Q: What does r2SCAN meta-GGA give for CaGa8 (I4/mmm)?
A: The interband ε2 at 3 eV is 11 and the interband ε2 at 5 eV is 2.1.

Q: What does r2SCAN meta-GGA give for Pt3Ga5Ge (C2/c)?
A: The density of states at the Fermi level is 0.40 per eV per atom.

Q: What does r2SCAN+rVV10 give for BaScSb (P4/nmm)?
A: The formation energy from the elements is -0.98 eV per atom.

Q: What does r2SCAN+rVV10 give for K3CdIn3Br8 (R-3m)?
A: The basal-plane hole effective mass is 3.8 m₀ and the hole effective mass along c is 0.82 m₀.

Q: What does r2SCAN meta-GGA give for Ti3Te4 (C2/m) (at a pressure of 1.5 GPa)?
A: The density of electronic states g(E) within roughly 0.2 eV on either side of the Fermi level is 0.783 states/eV per atom.

Task: estimate the r2SCAN+U result for LiMnVO4 (Cmcm).
Answer: highest lattice vibrational frequency 925 cm-1, frequency of the uppermost LO branch as q → 0 925 cm-1, mean phonon frequency 381 cm-1, Debye characteristic temperature from the first moment of the phonon spectrum 731 K, largest phonon band gap 188 cm-1 and vibrational energy at 0 K 70.9 meV/atom

Task: estimate the r2SCAN meta-GGA result for TaRh2 (Cmcm) (-2.4% biaxial strain parallel to (010)).
Answer: density of electronic states g(E) within roughly 0.2 eV on either side of the Fermi level 0.639 states/eV per atom, strain energy 21.57 meV/atom and direction-averaged in-plane stress σip (positive for tension) -9.860 GPa

Task: estimate the r2SCAN meta-GGA result for Zr5TiIn4 (P4/mmm).
Answer: formation energy from the elements -0.33 eV per atom